DFT results

r2SCAN run on orthorhombic Y₂ScRu (Pnma, No. 62) finished: Im ε_inter at ħω = 3 eV = 15, Im ε_inter at ħω = 5 eV = 5.3
r2SCAN run on tetragonal Zr₅H₈ (I4/m, No. 87) finished: Im ε_inter at ħω = 0.5 eV = 37, Im ε_inter at ħω = 0.75 eV = 29, Im ε_inter at ħω = 1 eV = 27, Im ε_inter at ħω = 1.25 eV = 26, Im ε_inter at ħω = 1.5 eV = 21, Im ε_inter at ħω = 2 eV = 16
r2SCAN run on tetragonal Sr₂PtZn₇ (P-4m2, No. 115) finished: Im ε_inter at ħω = 0.5 eV = 91, Im ε_inter at ħω = 0.75 eV = 58, Im ε_inter at ħω = 1 eV = 38, Im ε_inter at ħω = 1.25 eV = 29, Im ε_inter at ħω = 1.5 eV = 20, Im ε_inter at ħω = 2 eV = 11
r2SCAN run on monoclinic Mg₅In₅Ga₂ (C2/m, No. 12) finished: Im ε_inter at ħω = 0.5 eV = 206, Im ε_inter at ħω = 0.75 eV = 117, Im ε_inter at ħω = 1 eV = 73, Im ε_inter at ħω = 1.25 eV = 54, Im ε_inter at ħω = 1.5 eV = 39, Im ε_inter at ħω = 2 eV = 19
r2SCAN run on orthorhombic PtAuGa (Imm2, No. 44) finished: Im ε_inter at ħω = 3 eV = 11, Im ε_inter at ħω = 5 eV = 6.6
r2SCAN run on orthorhombic Tb₃Ir₂Ge₃ (Cmcm, No. 63) finished: Im ε_inter at ħω = 0.5 eV = 42, Im ε_inter at ħω = 0.75 eV = 39, Im ε_inter at ħω = 1 eV = 22, Im ε_inter at ħω = 1.25 eV = 21, Im ε_inter at ħω = 1.5 eV = 18, Im ε_inter at ħω = 2 eV = 14
r2SCAN run on orthorhombic Zr₆NbZn (Fmmm, No. 69) finished: Im ε_inter at ħω = 3 eV = 16, Im ε_inter at ħω = 5 eV = 8.0
r2SCAN run on hexagonal LuIr₃B₂ (P6/mmm, No. 191) finished: Im ε_inter at ħω = 0.5 eV = 73, Im ε_inter at ħω = 0.75 eV = 36, Im ε_inter at ħω = 1 eV = 26, Im ε_inter at ħω = 1.25 eV = 19, Im ε_inter at ħω = 1.5 eV = 17, Im ε_inter at ħω = 2 eV = 18
r2SCAN+rVV10 run on orthorhombic Ge₂AsTe₃ (Immm, No. 71) finished: Im ε_inter at ħω = 3 eV = 6.9, Im ε_inter at ħω = 5 eV = 1.1
r2SCAN run on Pd6AuIn2 (C2/m) finished: Im ε_inter at ħω = 0.5 eV = 58, Im ε_inter at ħω = 0.75 eV = 28, Im ε_inter at ħω = 1 eV = 23, Im ε_inter at ħω = 1.25 eV = 20, Im ε_inter at ħω = 1.5 eV = 19, Im ε_inter at ħω = 2 eV = 13
r2SCAN run on tetragonal Ba₃Ta₂O₇ (I4/mmm, No. 139) finished: Im ε_inter at ħω = 3 eV = 0.16, Im ε_inter at ħω = 5 eV = 1.2
r2SCAN+rVV10 run on hexagonal BaLa₃S₄ (P6₃/mmc, No. 194) finished: Im ε_inter at ħω = 0.5 eV = 39, Im ε_inter at ħω = 0.75 eV = 19, Im ε_inter at ħω = 1 eV = 10, Im ε_inter at ħω = 1.25 eV = 3.4, Im ε_inter at ħω = 1.5 eV = 1.6, Im ε_inter at ħω = 2 eV = 1.3
r2SCAN run on orthorhombic AuGeSi (Pmm2, No. 25) finished: Im ε_inter at ħω = 3 eV = 13, Im ε_inter at ħω = 5 eV = 9.9
r2SCAN run on rhombohedral Sc₂InC (R-3m, No. 166) finished: Im ε_inter at ħω = 0.5 eV = 39, Im ε_inter at ħω = 0.75 eV = 32, Im ε_inter at ħω = 1 eV = 19, Im ε_inter at ħω = 1.25 eV = 18, Im ε_inter at ħω = 1.5 eV = 13, Im ε_inter at ħω = 2 eV = 12
r2SCAN run on C14 YOs₂ (P6₃/mmc, No. 194) finished: Im ε_inter at ħω = 0.5 eV = 74, Im ε_inter at ħω = 0.75 eV = 61, Im ε_inter at ħω = 1 eV = 47, Im ε_inter at ħω = 1.25 eV = 35, Im ε_inter at ħω = 1.5 eV = 38, Im ε_inter at ħω = 2 eV = 35
r2SCAN+rVV10 run on trigonal In₃SbTe₂ (P-3m1, No. 164) finished: Im ε_inter at ħω = 0.5 eV = 47, Im ε_inter at ħω = 0.75 eV = 13, Im ε_inter at ħω = 1 eV = 7.2, Im ε_inter at ħω = 1.25 eV = 6.8, Im ε_inter at ħω = 1.5 eV = 8.6, Im ε_inter at ħω = 2 eV = 23